First-principles data

At the HSE06 level, chalcopyrite-type zinc tin phosphide shows a calculated smallest direct gap of 1.69 eV, a mass density of 4.48 g/cm^3 and an energy relative to the most stable decomposition products of -18 meV/atom. In experiments on ZnSnP2 (I-42d), the band gap is 1.66 eV (298 K, direct) and the density is 4.53 g/cm³ (chalcopyrite, from lattice constants).
At the r²SCAN level, Zn2WMoN4 [P-6m2, no. 187] (remark: signs depend on the cell's orientation) shows a bare electronic contribution to r22 of 0.13 pm/V.